r2SCAN run on Pr2SnS5 (No. 55), for T = 600 K finished: lattice thermal conductivity = 1.1 W/(m K), isotopically pure lattice thermal conductivity = 1.1 W/(m K), lattice thermal conductivity in 100 nm grains = 1.0 W/(m K), lattice thermal diffusivity = 0.60 mm²/s, isochoric heat capacity = 1.81 MJ/(m³ K), heat capacity weighted anharmonic linewidth percent of frequency = 6.0
r2SCAN with HSE06 band edges run on BaHfN2 (No. 129), V_Hf center finished: transition level above valence band (0/-3) = 1.08 eV, transition level below conduction band (0/-3) = 1.21 eV
PET-OMat-S (machine-learned potential) run on InGa5N4As2 (No. 1) finished: lowest optical phonon at the zone centre (negative if imaginary) = 71.13 cm⁻¹
r2SCAN+U run on KCrF3 (I4/mcm) finished: electrons per atom (filled shells, K 3p) = 6.0, band centre from the valence band top (filled shells, K 3p) = -14.75 eV, electrons per atom (filled shells, Cr 3d) = 4.3, band centre from the valence band top (filled shells, Cr 3d) = -2.00 eV, electrons per atom (filled shells, F 2p) = 5.7, band centre from the valence band top (filled shells, F 2p) = -6.41 eV